{"formula": "AgAlSe2", "sg": "P-4m2", "xc": "r2SCAN+rVV10", "energy above the convex hull [meV atom⁻¹]": 36, "atomization energy per atom [eV/atom]": 3.76, "mass density [g/cm^3]": 5.01, "expt.": "AgAlSe2 (chalcopyrite, I-42d): density 5.07 g/cm³ (X-ray)"}
{"formula": "Ca3Au2Ga4", "sg": "C2/m", "xc": "r²SCAN", "Ca 3d partial density of states at the Fermi level per eV per Ca atom": 0.33, "Au 5d partial density of states at the Fermi level per eV per Au atom": 0.082, "Ga 4s partial density of states at the Fermi level per eV per Ga atom": 0.027, "Ga 4p partial density of states at the Fermi level per eV per Ga atom": 0.51}
{"formula": "CdTaO3F", "sg": "P2_1/m", "xc": "r²SCAN", "electron occupation of the 2p subshell per fluorine atom": 5.7, "occupied F 2p band center relative to the valence band maximum [eV]": -3.20}
{"formula": "P4/mbm Nb3B2(100) on R-3m Ba3Nb2O8(01-12)", "xc": "r2SCAN+rVV10", "minimum interfacial distance [angstrom]": 2.02, "interface dipole potential [eV]": 1.66}
{"formula": "RbTl2MgF5", "sg": "Immm", "xc": "r²SCAN", "formation enthalpy [eV/atom]": -2.77}
{"formula": "In5S7", "sg": "C2/m", "xc": "r²SCAN", "calculated E_g [eV]": 0.00}
{"formula": "Pt3Cu2", "sg": "R-3m", "xc": "optB86b-vdW", "calculated E_g [eV]": 0.00}
{"formula": "Ta5NbPt2", "sg": "P-4m2", "xc": "r²SCAN", "Bader volume averaged over Ta sites [Å^3]": 15.5, "Bader volume averaged over Nb sites [Å^3]": 14.8, "Bader volume averaged over Pt sites [Å^3]": 22.8}
{"formula": "Zr6RuTe2", "sg": "P-62m", "xc": "r²SCAN", "pressure dependence ∂ν_i/∂P of the highest-frequency vibration [cm-1/GPa]": 3.0, "mode Grüneisen parameter γ(ω_max)": 1.64, "γ_min for phonon modes with ω ≥ 50 cm-1": 0.9, "volumetric elastic modulus [GPa]": 122}
{"formula": "Gd2GeO5", "sg": "C2/c", "xc": "r2SCAN shifted to the HSE06 gap", "b-axis refractive index at 589 nm": 1.87, "refractive index for 589 nm light polarised at an angle of 58° to the a-axis": 1.89, "n (λ = 589 nm, E at 27° to c)": 1.90, "expt.": "Gd2GeO5 (P21/c): refractive index 1.941"}
{"formula": "K2SnSTe2", "sg": "P3m1", "xc": "HSE", "remark": "without LO-TO splitting", "ω_max(Γ) [cm^-1]": 210}
{"formula": "(31-2)-oriented Fe5Ni7 surface", "sg": "C2/m", "case": "top layer Fe5Ni7, then Fe5Ni7", "xc": "r²SCAN", "work function [eV]": 4.90}
{"formula": "InGa2AlO6", "sg": "R-3", "xc": "GGA-PBEsol", "lowest ω_opt(Γ) (< 0 if imaginary) [cm^-1]": 112.9, "direction-averaged optical dielectric constant": 4.088, "long-wavelength index of refraction (isotropic average)": 2.022, "linear birefringence (e-ray index minus o-ray index)": -0.172}
{"formula": "amorphous 58.6HfO2–14.9Al2O3–26.4TiO2 (mol%)", "xc": "r2SCAN+rVV10", "remark": "a learned potential made the glass", "average Born effective charge of Al [e]": 3.05, "average Born effective charge of Hf [e]": 4.99, "average Born effective charge of O [e]": -2.36, "average Born effective charge of Ti [e]": 4.66}
{"formula": "LaPdAu11", "sg": "C2/m", "xc": "r²SCAN", "mean imaginary dielectric constant ε₂ due to interband transitions at wavelengths of 800 to 2500 nm": 49}
{"formula": "BaAl2Ti2O8", "sg": "P-3", "case": "point defect Ti_Al^{0}, supercell size: 26 atoms", "xc": "GGA-PBEsol", "total magnetization of the cell [Bohr magnetons]": 1, "maximum atom-resolved spin moment [Bohr magnetons]": 0.305}
{"formula": "MgCoTeO6", "sg": "P-31c", "case": "at 300 kelvin", "xc": "r2SCAN+U", "lattice contribution to the thermal conductivity [W m-1 K-1]": 8.0, "phonon thermal conductivity of the isotopically pure crystal [W m-1 K-1]": 8.1, "lattice thermal conductivity κ_L for 100 nm grains [W m-1 K-1]": 5.4, "phonon thermal diffusivity [mm²/s]": 2.9, "ρc_v [MJ/(m³ K)]": 2.79, "heat-capacity-weighted anharmonic linewidth-to-frequency ratio in percent": 1.6}
{"formula": "Ge3Si5", "sg": "P-3m1", "xc": "r2SCAN+rVV10", "mass density [g/cm^3]": 3.55, "decomposition energy (negative if stable) [meV atom⁻¹]": 25, "atomization energy per atom [eV/atom]": 4.51}
{"formula": "Sr3CaO4", "sg": "Cmmm", "case": "point defect Li_Sr, 2a site, fractional coordinates 0, 0, 0, growth limit where the defect forms most readily", "xc": "r2SCAN with HSE06 band edges", "remark": "further charges may be stable", "formation energy in the +1 charge state with the Fermi level at the valence band maximum [eV]": 1.79, "formation energy in the 0 charge state with the Fermi level at the valence band maximum [eV]": 1.70, "formation energy in the -1 charge state with the Fermi level at the valence band maximum [eV]": 2.53}
{"formula": "rock-salt RbCl", "sg": "Fm-3m", "xc": "r2SCAN0", "calculated E_g [eV]": 7.31, "expt.": "band gap 8.3 eV"}
{"formula": "Ti2MoCu6", "sg": "P6/mmm", "xc": "PET-MAD-S 1.6 (machine-learned potential)", "remark": "without LO-TO splitting", "ω_max(Γ) [cm^-1]": 265}
{"formula": "Hf3Ti3CoTe2", "sg": "P-62m", "xc": "r²SCAN", "shortest Hf–Co distance [angstrom]": 2.51, "shortest Ti–Te distance [angstrom]": 2.88}
{"formula": "CaYPdCu", "sg": "Amm2", "xc": "r²SCAN", "electric field gradient V_zz at Pd [×10²¹ V/m²]": 7.40, "Pd-site field-gradient asymmetry parameter": 0.45, "absolute value of the nuclear quadrupole coupling constant of palladium [MHz]": 118, "highest Pd NQR frequency [MHz]": 34.2, "electric field gradient V_zz at Cu [×10²¹ V/m²]": 3.19, "Cu-site field-gradient asymmetry parameter": 0.56}
{"formula": "CuMgGe2O6", "sg": "C2/c", "xc": "r2SCAN+U", "average Cu Bader charge [e]": 1.31, "average Mg Bader charge [e]": 1.77, "average Ge Bader charge [e]": 2.45, "average O Bader charge [e]": -1.33}
{"formula": "ScAgIn2", "sg": "P4/mmm", "xc": "r²SCAN", "C11 [GPa]": 116, "C12 [GPa]": 53.7, "C13 [GPa]": 59.1, "C33 [GPa]": 115, "C44 [GPa]": 45.5, "C66 [GPa]": 43.5}
{"formula": "Ga2Se2S", "sg": "Cc", "case": "at 600 kelvin", "xc": "r²SCAN", "median free path of the heat carriers [nm]": 46, "median phonon group velocity (heat-carrying modes) [km s⁻¹]": 2.0, "median τ_ph (heat carriers) [ps]": 20}
{"formula": "Y2VO4(AsO4)", "sg": "I-4m2", "case": "hole transport", "xc": "HSE06+SOC", "Seebeck coefficient S at T = 300 K and doping concentration 1e+18 cm⁻³ [μV K⁻¹]": 701, "Seebeck coefficient S at T = 300 K and doping concentration 1e+19 cm⁻³ [μV K⁻¹]": 503, "Seebeck coefficient S at T = 300 K and doping concentration 1e+20 cm⁻³ [μV K⁻¹]": 307, "Seebeck coefficient S at T = 300 K and doping concentration 1e+21 cm⁻³ [μV K⁻¹]": 140}
{"formula": "cubic PtP2(100)/cubic Si(110) stack, coincidence cell 2", "xc": "r2SCAN+rVV10 with HSE06 band edges", "valence band discontinuity ΔE_v (positive if higher in PtP2) [eV]": -0.308, "conduction band discontinuity ΔE_c (positive if higher in PtP2) [eV]": 0.333}
{"formula": "Hf4Se5S3", "sg": "Pm", "case": "33% unlike-species pairs, Pm ordering", "xc": "GLLB-SC", "calculated E_g [eV]": 1.20}
{"formula": "tetragonal Ga2AsP(100) [zincblende (110)]/trigonal Er2O2Se(01-11) stack", "xc": "r2SCAN+rVV10 with HSE06 band edges", "remark": "4f levels left out", "valence band discontinuity ΔE_v (positive if higher in Ga2AsP) [eV]": 0.93, "conduction band discontinuity ΔE_c (positive if higher in Ga2AsP) [eV]": -0.28}
{"formula": "GdAuSn", "sg": "P6_3mc", "xc": "r²SCAN", "electric field gradient V_zz at Gd [×10²¹ V/m²]": 0.19, "absolute value of the nuclear quadrupole coupling constant of gadolinium [MHz]": 5.92, "highest Gd NQR frequency [MHz]": 2.97, "electric field gradient V_zz at Sn [×10²¹ V/m²]": 9.20, "Sn-site field-gradient asymmetry parameter": 0.01}
{"formula": "(NH4)2NaGaF6", "sg": "Fm-3m", "case": "hole transport", "xc": "r2SCAN+SOC", "remark": "The holes are so heavy that they may hop rather than move in bands, which the calculation assumes", "Seebeck coefficient S at T = 600 K and doping concentration 1e+18 cm⁻³ [μV K⁻¹]": 892, "Seebeck coefficient S at T = 600 K and doping concentration 1e+19 cm⁻³ [μV K⁻¹]": 694, "Seebeck coefficient S at T = 600 K and doping concentration 1e+20 cm⁻³ [μV K⁻¹]": 495, "Seebeck coefficient S at T = 600 K and doping concentration 1e+21 cm⁻³ [μV K⁻¹]": 296}